DFT results

When ZrMnAgS4 (Imma) is calculated with r2SCAN, the a-axis electron effective mass is 0.78 m_0, the electron effective mass along [001] is 0.84 m_0 and the electron effective mass along b is 2.0 m_0. We ran r2SCAN on NpLi8Se6 (R-3) and found that its m_e* in the ab plane is 14 m_0 and its electron effective mass along [001] is 6.0 m_0. We ran r2SCAN on SrMgAsH (P4/nmm) and found that its m_e* in the ab plane is 0.41 m_0 and its electron effective mass along [001] is 0.36 m_0. When Lu3U2O10 (C2/m) is calculated with r2SCAN+U, the effective electron mass at 2° to the ab-plane normal is 1.4 m_0 and the electron effective mass along b is 2.4 m_0. When Ga2Li2Te3Se (C2) is calculated with r2SCAN+rVV10, the conduction-band effective mass at 15° from [10−1] is 0.38 m_0, the conduction-band effective mass at 27° from [101] is 0.69 m_0 and the electron effective mass along b is 0.78 m_0. We ran r2SCAN+rVV10 on Ba2GeTe2F2 (P-4m2) and found that its m_e* in the ab plane is 0.24 m_0 and its electron effective mass along [001] is 1.4 m_0. We ran r2SCAN+rVV10 on Rb2CuI2Cl2 (Cmce) and found that its electron effective mass along b is 5.0 m_0 and its electron effective mass along [001] is 5.3 m_0. We ran r2SCAN+U on MnBaF5 (C2/c) and found that its electron effective mass along b is 5.0 m_0. When Mn2CdTl3F9 (P-3m1) is calculated with r2SCAN+U, the m_e* in the ab plane is 0.57 m_0 and the electron effective mass along [001] is 0.54 m_0. When Sb2TeI (R-3m) is calculated with r2SCAN+rVV10, the m_e* in the ab plane is 0.18 m_0 and the electron effective mass along [001] is 0.35 m_0. When IrCrI6 (C2) is calculated with r2SCAN+U+rVV10, the conduction-band effective mass at 6° from [101] is 1.1 m_0, the electron effective mass along b is 3.3 m_0 and the conduction-band effective mass at 7° from [10−1] is 13 m_0. When Ba2HOBr (Cmme) is calculated with r2SCAN+rVV10, the electron effective mass along b is 0.67 m_0, the electron effective mass along [001] is 0.82 m_0 and the a-axis electron effective mass is 0.89 m_0. We ran r2SCAN+rVV10 on C13H16O5 (C2) and found that its electron effective mass along b is 1.7 m_0 and its a-axis electron effective mass is 11 m_0. We ran r2SCAN on Sn2BiYO7 (Imma) and found that its electron effective mass along b is 0.41 m_0, its a-axis electron effective mass is 0.43 m_0 and its electron effective mass along [001] is 1.0 m_0. We ran r2SCAN+rVV10 on RbFr4P4 (Cm) and found that its electron effective mass along a direction 5° from [001] is 0.32 m_0, its electron effective mass along b is 2.1 m_0 and its m_n* at 5° to the bc-plane normal is 3.8 m_0. When Ag3CsS2 (C2/m) is calculated with r2SCAN, the electron effective mass along b is 0.28 m_0, the conduction-band effective mass at 3° from [10−1] is 0.29 m_0 and the effective electron mass at 20° to the ab-plane normal is 0.32 m_0. When InGe2NbO8 (I-4m2) is calculated with r2SCAN, the m_e* in the ab plane is 1.6 m_0 and the electron effective mass along [001] is 2.1 m_0. When RhTlNa2Cl6 (R3) is calculated with r2SCAN+rVV10, the m_e* in the ab plane is 1.4 m_0 and the electron effective mass along [001] is 1.8 m_0. When PdCs2I2Br2 (Pmm2) is calculated with r2SCAN+rVV10, the electron effective mass along b is 0.57 m_0, the electron effective mass along [001] is 0.63 m_0 and the a-axis electron effective mass is 13 m_0. When PuLi3O4 (I4/mmm) is calculated with r2SCAN, the m_e* in the ab plane is 4.8 m_0. When Cs5S2F (C2/c) is calculated with r2SCAN+rVV10, the electron effective mass along a direction 9° from [001] is 0.31 m_0, the electron effective mass along b is 0.40 m_0 and the m_n* at 9° to the bc-plane normal is 0.42 m_0. When MoCdTlF7 (Cmcm) is calculated with r2SCAN+U, the a-axis electron effective mass is 3.2 m_0, the electron effective mass along b is 4.8 m_0 and the electron effective mass along [001] is 6.9 m_0. We ran r2SCAN on Zr2La2O5S2 (I4/mmm) and found that its m_e* in the ab plane is 0.47 m_0. When In4SnS7 (Pc) is calculated with r2SCAN+rVV10, the m_e* (10° from [100]) is 0.31 m_0, the electron effective mass along b is 0.34 m_0 and the effective electron mass at 10° to the ab-plane normal is 0.88 m_0. When OsBi2NaO6 (R3) is calculated with r2SCAN, the m_e* in the ab plane is 3.6 m_0 and the electron effective mass along [001] is 5.3 m_0. When C13H20ClN3O2 (P-1) is calculated with r2SCAN+rVV10, the m_e* (21° from [100]) is 5.6 m_0 and the conduction-band effective mass at 14° from [1−10] is 8.8 m_0. When InAuS2 (P21) is calculated with r2SCAN+rVV10, the m_e* (2° from [100]) is 0.28 m_0, the electron effective mass along b is 0.47 m_0 and the effective electron mass at 2° to the ab-plane normal is 10 m_0. When Cu3PSe2S2 (Pmn21) is calculated with r2SCAN, the a-axis electron effective mass is 0.27 m_0, the electron effective mass along [001] is 0.39 m_0 and the electron effective mass along b is 0.39 m_0. We ran r2SCAN+rVV10 on TeAt3 (C2/m) and found that its electron effective mass along b is 0.33 m_0, its electron effective mass along a direction 13° from [001] is 0.61 m_0 and its m_n* at 13° to the bc-plane normal is 1.4 m_0. When HfEr2S5 (Pnma) is calculated with r2SCAN, the electron effective mass along b is 0.48 m_0, the electron effective mass along [001] is 0.87 m_0 and the a-axis electron effective mass is 1.3 m_0. We ran r2SCAN+rVV10 on Tl2Sc2NpS6 (C2/m) and found that its a-axis electron effective mass is 2.5 m_0, its electron effective mass along b is 3.1 m_0 and its effective mass of electrons along the ab-plane normal is 30 m_0. When Rb3Ca2Cl2F5 (I4/mmm) is calculated with r2SCAN, the m_e* in the ab plane is 0.49 m_0 and the electron effective mass along [001] is 0.48 m_0.